Simulation summary

monoclinic RbCoZrS3 in P21/m
functional: r2SCAN
energy above the ground-state hull: 0.0 meV atom⁻¹
cohesion energy: 4.78 eV atom⁻¹
D_calc: 3.90 g/cc

orthorhombic AgCuS in Pnma, interstitial silver (Ag_i) diffusion, ion charge: 1, path: the easiest
functional: r2SCAN on a learned potential's paths
diffusion barrier: 0.05 eV

Sc4GeC2Bi in P-6m2
functional: r2SCAN
shear modulus G: 63.7 GPa
Young's modulus (Y): 158 GPa
Poisson's ratio: 0.24
D_calc: 5.68 g/cc
bulk modulus (K): 102 GPa
Ranganathan–Ostoja-Starzewski anisotropy index: 0.10

tetragonal K3In2Br5 in I4/mmm, applied [110]–[001] shear of +3.38%
functional: r2SCAN
strain energy per atom: 0.455 meV atom⁻¹
shear stress: 0.120 GPa